DFT results

Calculations on Rh₄La₂Sb₃ [Cmce] with r2SCAN yield a plasma energy ħω_p of 2.47 eV, an RMS Fermi velocity of 2.73 ×10⁵ m/s, a resistivity–mean free path product (ρλ) of 23.9 ×10⁻¹⁶ Ω m², a smallest intraband plasma frequency of 2.09 eV, a plasma frequency along the direction where it is highest of 2.81 eV and a ρλ product along the best axis of 19.4 ×10⁻¹⁶ Ω m².
With r2SCAN, we obtain for Ga₄RhFeSc₂ [Amm2] a plasma energy ħω_p of 2.38 eV, an RMS Fermi velocity of 3.13 ×10⁵ m/s, a resistivity–mean free path product (ρλ) of 28.7 ×10⁻¹⁶ Ω m², a smallest intraband plasma frequency of 2.05 eV, a plasma frequency along the direction where it is highest of 2.73 eV and a ρλ product along the best axis of 21.2 ×10⁻¹⁶ Ω m².
With r2SCAN, we obtain for V5Al2 [C2/m] a plasma energy ħω_p of 1.68 eV, an RMS Fermi velocity of 1.68 ×10⁵ m/s, a resistivity–mean free path product (ρλ) of 31.4 ×10⁻¹⁶ Ω m², a smallest intraband plasma frequency of 1.21 eV, a plasma frequency along the direction where it is highest of 2.29 eV and a ρλ product along the best axis of 17.5 ×10⁻¹⁶ Ω m².
With r2SCAN, we obtain for Ga₁₀CoLa₃ [Pmmm] a plasma energy ħω_p of 3.04 eV, an RMS Fermi velocity of 4.66 ×10⁵ m/s, a resistivity–mean free path product (ρλ) of 26.2 ×10⁻¹⁶ Ω m², a smallest intraband plasma frequency of 1.79 eV, a plasma frequency along the direction where it is highest of 3.59 eV and a ρλ product along the best axis of 19.6 ×10⁻¹⁶ Ω m².
With r2SCAN, we obtain for NaBi₆O₂₀As₄ [P1̄] a plasma energy ħω_p of 0.49 eV, an RMS Fermi velocity of 0.69 ×10⁵ m/s, a resistivity–mean free path product (ρλ) of 154 ×10⁻¹⁶ Ω m², a smallest intraband plasma frequency of 0.39 eV, a plasma frequency along the direction where it is highest of 0.58 eV and a ρλ product along the best axis of 113 ×10⁻¹⁶ Ω m².
Calculations on Pt2ZrGa [Fm-3m] with r2SCAN yield a plasma energy ħω_p of 5.99 eV, an RMS Fermi velocity of 6.65 ×10⁵ m/s and a resistivity–mean free path product (ρλ) of 9.36 ×10⁻¹⁶ Ω m².
Calculations on BaAg2VSeS3 [P1] with r2SCAN yield a plasma energy ħω_p of 0.51 eV, an RMS Fermi velocity of 1.75 ×10⁵ m/s, a resistivity–mean free path product (ρλ) of 365 ×10⁻¹⁶ Ω m², a smallest intraband plasma frequency of 0.43 eV, a plasma frequency along the direction where it is highest of 0.56 eV and a ρλ product along the best axis of 303 ×10⁻¹⁶ Ω m².
Calculations on Cu₃ScY [Cmcm] with r2SCAN yield a plasma energy ħω_p of 3.98 eV, an RMS Fermi velocity of 3.97 ×10⁵ m/s, a resistivity–mean free path product (ρλ) of 13.3 ×10⁻¹⁶ Ω m², a smallest intraband plasma frequency of 3.00 eV, a plasma frequency along the direction where it is highest of 4.94 eV and a ρλ product along the best axis of 8.81 ×10⁻¹⁶ Ω m².
Calculations on Bi₂AuCa [P4/nmm] with r2SCAN+rVV10 yield a plasma energy ħω_p of 4.74 eV, an RMS Fermi velocity of 7.32 ×10⁵ m/s, a resistivity–mean free path product (ρλ) of 17.1 ×10⁻¹⁶ Ω m², a smallest intraband plasma frequency of 3.85 eV, a plasma frequency along the direction where it is highest of 5.12 eV and a ρλ product along the best axis of 15.4 ×10⁻¹⁶ Ω m².
Calculations on A15 AuTa₃ with r2SCAN yield a plasma energy ħω_p of 4.00 eV, an RMS Fermi velocity of 2.77 ×10⁵ m/s, a resistivity–mean free path product (ρλ) of 9.85 ×10⁻¹⁶ Ω m² and a spin polarization of the current of -3 %.
With r2SCAN, we obtain for Ru₂SbTe₃ [Pm] a plasma energy ħω_p of 2.01 eV, an RMS Fermi velocity of 3.65 ×10⁵ m/s, a resistivity–mean free path product (ρλ) of 46.0 ×10⁻¹⁶ Ω m², a smallest intraband plasma frequency of 1.54 eV, a plasma frequency along the direction where it is highest of 2.61 eV and a ρλ product along the best axis of 26.0 ×10⁻¹⁶ Ω m².
With r2SCAN, we obtain for In4GaBi [P4/mmm] a plasma energy ħω_p of 8.30 eV, an RMS Fermi velocity of 12.3 ×10⁵ m/s, a resistivity–mean free path product (ρλ) of 9.13 ×10⁻¹⁶ Ω m², a smallest intraband plasma frequency of 7.85 eV, a plasma frequency along the direction where it is highest of 8.52 eV and a ρλ product along the best axis of 8.67 ×10⁻¹⁶ Ω m².
Calculations on Hf2FeZn [P4/mmm] with r2SCAN yield a plasma energy ħω_p of 3.96 eV, an RMS Fermi velocity of 4.45 ×10⁵ m/s, a resistivity–mean free path product (ρλ) of 15.0 ×10⁻¹⁶ Ω m², a smallest intraband plasma frequency of 3.61 eV, a plasma frequency along the direction where it is highest of 4.58 eV and a ρλ product along the best axis of 11.4 ×10⁻¹⁶ Ω m².
With r2SCAN, we obtain for SnRuZr [P6̄2m] a plasma energy ħω_p of 1.21 eV, an RMS Fermi velocity of 1.95 ×10⁵ m/s, a resistivity–mean free path product (ρλ) of 87.7 ×10⁻¹⁶ Ω m², a smallest intraband plasma frequency of 0.88 eV, a plasma frequency along the direction where it is highest of 1.69 eV and a ρλ product along the best axis of 57.5 ×10⁻¹⁶ Ω m².
With r2SCAN, we obtain for Ca2Mg [Cmcm] a plasma energy ħω_p of 3.78 eV, an RMS Fermi velocity of 4.77 ×10⁵ m/s, a resistivity–mean free path product (ρλ) of 18.0 ×10⁻¹⁶ Ω m², a smallest intraband plasma frequency of 3.66 eV, a plasma frequency along the direction where it is highest of 3.85 eV and a ρλ product along the best axis of 17.1 ×10⁻¹⁶ Ω m².
With r2SCAN, we obtain for Sn₂CaBa₃O₉ [P3̄m1] a plasma energy ħω_p of 1.49 eV, an RMS Fermi velocity of 1.74 ×10⁵ m/s, a resistivity–mean free path product (ρλ) of 40.5 ×10⁻¹⁶ Ω m², a smallest intraband plasma frequency of 0.72 eV, a plasma frequency along the direction where it is highest of 1.75 eV and a ρλ product along the best axis of 29.6 ×10⁻¹⁶ Ω m².
Calculations on Co₂FeSc₂ [Immm] with r2SCAN yield a plasma energy ħω_p of 3.06 eV, an RMS Fermi velocity of 2.98 ×10⁵ m/s, a resistivity–mean free path product (ρλ) of 17.0 ×10⁻¹⁶ Ω m², a smallest intraband plasma frequency of 2.05 eV, a plasma frequency along the direction where it is highest of 3.78 eV and a ρλ product along the best axis of 11.4 ×10⁻¹⁶ Ω m².
Calculations on Ru₁₂Zr₂P₇ [P6̄] with r2SCAN yield a plasma energy ħω_p of 1.60 eV, an RMS Fermi velocity of 3.38 ×10⁵ m/s, a resistivity–mean free path product (ρλ) of 65.6 ×10⁻¹⁶ Ω m², a smallest intraband plasma frequency of 0.87 eV, a plasma frequency along the direction where it is highest of 2.49 eV and a ρλ product along the best axis of 27.2 ×10⁻¹⁶ Ω m².
With r2SCAN+U, we obtain for TiCoSr₂O₆ [P4/mmm] a plasma energy ħω_p of 2.21 eV, an RMS Fermi velocity of 5.49 ×10⁵ m/s, a resistivity–mean free path product (ρλ) of 55.7 ×10⁻¹⁶ Ω m², a smallest intraband plasma frequency of 2.19 eV, a plasma frequency along the direction where it is highest of 2.22 eV and a ρλ product along the best axis of 53.8 ×10⁻¹⁶ Ω m².
With r2SCAN+rVV10, we obtain for NpPaCs₂Se₄ [P2/m] a plasma energy ħω_p of 0.93 eV, an RMS Fermi velocity of 1.84 ×10⁵ m/s, a resistivity–mean free path product (ρλ) of 110 ×10⁻¹⁶ Ω m², a smallest intraband plasma frequency of 0.18 eV, a plasma frequency along the direction where it is highest of 1.31 eV and a ρλ product along the best axis of 61.8 ×10⁻¹⁶ Ω m².
Calculations on Al₃In₂FeY₃ [P6̄2m] with r2SCAN yield a plasma energy ħω_p of 1.80 eV, an RMS Fermi velocity of 3.10 ×10⁵ m/s, a resistivity–mean free path product (ρλ) of 49.5 ×10⁻¹⁶ Ω m², a smallest intraband plasma frequency of 1.77 eV, a plasma frequency along the direction where it is highest of 1.87 eV and a ρλ product along the best axis of 44.1 ×10⁻¹⁶ Ω m².
With r2SCAN, we obtain for BaRh4Si4 [I4/m] a plasma energy ħω_p of 3.26 eV, an RMS Fermi velocity of 4.34 ×10⁵ m/s, a resistivity–mean free path product (ρλ) of 21.7 ×10⁻¹⁶ Ω m², a smallest intraband plasma frequency of 2.63 eV, a plasma frequency along the direction where it is highest of 4.25 eV and a ρλ product along the best axis of 14.2 ×10⁻¹⁶ Ω m².
Calculations on Cu₃HfSi₂ [C2/m] with r2SCAN yield a plasma energy ħω_p of 3.94 eV, an RMS Fermi velocity of 5.95 ×10⁵ m/s, a resistivity–mean free path product (ρλ) of 19.8 ×10⁻¹⁶ Ω m², a smallest intraband plasma frequency of 3.56 eV, a plasma frequency along the direction where it is highest of 4.27 eV and a ρλ product along the best axis of 17.2 ×10⁻¹⁶ Ω m².
Calculations on Ni2Ru3Ir6 [P-1] with r2SCAN yield a plasma energy ħω_p of 4.32 eV, an RMS Fermi velocity of 3.04 ×10⁵ m/s, a resistivity–mean free path product (ρλ) of 8.92 ×10⁻¹⁶ Ω m², a smallest intraband plasma frequency of 3.97 eV, a plasma frequency along the direction where it is highest of 4.60 eV and a ρλ product along the best axis of 7.96 ×10⁻¹⁶ Ω m².
Calculations on GaRh₄Sr₂Ge₃ [P4̄m2] with r2SCAN yield a plasma energy ħω_p of 4.05 eV, an RMS Fermi velocity of 5.11 ×10⁵ m/s, a resistivity–mean free path product (ρλ) of 16.0 ×10⁻¹⁶ Ω m², a smallest intraband plasma frequency of 2.94 eV, a plasma frequency along the direction where it is highest of 4.51 eV and a ρλ product along the best axis of 12.8 ×10⁻¹⁶ Ω m².
With r2SCAN, we obtain for Ga₉Ni₂Sr [P6/mmm] a plasma energy ħω_p of 4.39 eV, an RMS Fermi velocity of 6.16 ×10⁵ m/s, a resistivity–mean free path product (ρλ) of 16.8 ×10⁻¹⁶ Ω m², a smallest intraband plasma frequency of 4.27 eV, a plasma frequency along the direction where it is highest of 4.61 eV and a ρλ product along the best axis of 15.5 ×10⁻¹⁶ Ω m².
With r2SCAN, we obtain for Sc2Pt2In3Ge [Cm] a plasma energy ħω_p of 3.33 eV, an RMS Fermi velocity of 5.91 ×10⁵ m/s, a resistivity–mean free path product (ρλ) of 27.2 ×10⁻¹⁶ Ω m², a smallest intraband plasma frequency of 2.92 eV, a plasma frequency along the direction where it is highest of 3.86 eV and a ρλ product along the best axis of 21.3 ×10⁻¹⁶ Ω m².
With r2SCAN, we obtain for PtYP [P6₃/mmc] a plasma energy ħω_p of 3.48 eV, an RMS Fermi velocity of 5.30 ×10⁵ m/s, a resistivity–mean free path product (ρλ) of 22.6 ×10⁻¹⁶ Ω m², a smallest intraband plasma frequency of 3.43 eV, a plasma frequency along the direction where it is highest of 3.51 eV and a ρλ product along the best axis of 19.6 ×10⁻¹⁶ Ω m².
With r2SCAN, we obtain for Sn₃ZnSr₃ [C2/m] a plasma energy ħω_p of 1.30 eV, an RMS Fermi velocity of 3.54 ×10⁵ m/s, a resistivity–mean free path product (ρλ) of 113 ×10⁻¹⁶ Ω m², a smallest intraband plasma frequency of 1.02 eV, a plasma frequency along the direction where it is highest of 1.61 eV and a ρλ product along the best axis of 80.4 ×10⁻¹⁶ Ω m².
With r2SCAN, we obtain for Zr₆MgN [P1̄] a plasma energy ħω_p of 2.20 eV, an RMS Fermi velocity of 2.23 ×10⁵ m/s, a resistivity–mean free path product (ρλ) of 25.0 ×10⁻¹⁶ Ω m², a smallest intraband plasma frequency of 1.76 eV, a plasma frequency along the direction where it is highest of 2.53 eV and a ρλ product along the best axis of 20.3 ×10⁻¹⁶ Ω m².
Calculations on BaRh2AsP [Cmcm] with r2SCAN yield a plasma energy ħω_p of 2.92 eV, an RMS Fermi velocity of 4.06 ×10⁵ m/s, a resistivity–mean free path product (ρλ) of 25.5 ×10⁻¹⁶ Ω m², a smallest intraband plasma frequency of 2.61 eV, a plasma frequency along the direction where it is highest of 3.21 eV and a ρλ product along the best axis of 21.1 ×10⁻¹⁶ Ω m².
With r2SCAN, we obtain for Y₄La₇Ca [P1̄] a plasma energy ħω_p of 1.83 eV, an RMS Fermi velocity of 2.12 ×10⁵ m/s, a resistivity–mean free path product (ρλ) of 33.4 ×10⁻¹⁶ Ω m², a smallest intraband plasma frequency of 1.54 eV, a plasma frequency along the direction where it is highest of 2.17 eV and a ρλ product along the best axis of 25.0 ×10⁻¹⁶ Ω m².